formula & symmetry & method & result \\
\hline
TaNb$_2$C$_3$ & P-6m2 & PET-MAD-S 1.6 (machine-learned potential) & unit-cell volume (Z = 2) 157.2 Å³ \\
Na$_2$ScInCl$_6$ & R3 & PBEsol & unit-cell volume (hexagonal axes, 60 atoms) 1585 Å³; volume per atom 26.41 Å³ \\